We ran r2SCAN + SOC on hexagonal Ba3Fe2IrO9 (P6_3mc, hexagonal) and found that its spin magnetization is 0.17 T. When monoclinic Ta2TiVC3 (Cm, monoclinic) is calculated with LDA, the DOS near EF (about ±0.2 eV) is 0.461 states/eV per atom. When monoclinic Cs2Ac2PaS6 (C2/m, monoclinic) is calculated with r2SCAN+rVV10, the effective mass of conduction electrons along a direction inclined 19° to the reciprocal lattice vector a* is 1.8 m0, the electron effective mass along b is 3.1 m0 and the electron mass 19° off the c-axis is 3.6 m0. When Hf2ZrSb (Cmcm) is calculated with r2SCAN, the CIELAB lightness L* is 74, the redness (a*) is 5, the b* coordinate in CIELAB colour space is 4 and the colour coordinate C* (CIELAB) is 6. We ran r2SCAN+D3(BJ) on Ga5H9 (I4mm) (at 1 GPa) and found that its mean atomic volume is 14 Å³ per atom. When CrCu2 (Pnma) is calculated with TM (remark: not the ground state; doubtful: it includes the strain energy of another functional's geometry), the formation energy is 0.4 eV per atom. When monoclinic La3Pt2Ga4 (C2/m, monoclinic) is calculated with r2SCAN, the La 5d electron count per atom (filled states) is 2.1, the EF-referenced center of mass of the occupied La 5d partial DOS is -2.61 eV, the La 4f electron count per atom (filled states) is 0.2, the EF-referenced center of mass of the occupied La 4f partial DOS is -1.73 eV, the Pt 5d electron count per atom (filled states) is 8.9 and the EF-referenced center of mass of the occupied Pt 5d partial DOS is -3.29 eV. When triclinic Ba7Nb3O15 (P1, triclinic) is calculated with r2SCAN, the ⟨q_Bader⟩(Ba) is 1.58 e, the ⟨q_Bader⟩(Nb) is 2.77 e and the ⟨q_Bader⟩(O) is -1.29 e. We ran r2SCAN on Zr3Au deposited on β-Ga2O3(100) and found that its γ_int is -3.95 J/m^2. When cubic FeIr3 (Pm-3m, cubic) is calculated with r2SCAN, the mean linear thermal expansivity at 100 K is 5.9 ×10⁻⁶ K⁻¹, the mean linear thermal expansivity at 200 K is 7.8 ×10⁻⁶ K⁻¹, the mean linear thermal expansivity at 300 K is 8.3 ×10⁻⁶ K⁻¹, the mean linear thermal expansivity at 400 K is 8.5 ×10⁻⁶ K⁻¹, the mean linear thermal expansivity at 500 K is 8.6 ×10⁻⁶ K⁻¹ and the mean linear thermal expansivity at 700 K is 8.7 ×10⁻⁶ K⁻¹. We ran r2SCAN+rVV10 on monoclinic C18H12N2O4 (C2/c, monoclinic) and found that its NN C–H separation is 1.08 Å, its NN O–N separation is 1.23 Å and its minimum C–C interatomic distance is 1.39 Å. We ran r2SCAN on orthorhombic CsNiPu2S4 (Cmcm, orthorhombic) and found that its 3d-projected local density of states at the Fermi level per eV per nickel atom is 1.15, its 6d-projected local density of states at the Fermi level per eV per plutonium atom is 0.083, its 5f-projected local density of states at the Fermi level per eV per plutonium atom is 0.51 and its 3p-projected local density of states at the Fermi level per eV per sulfur atom is 0.066.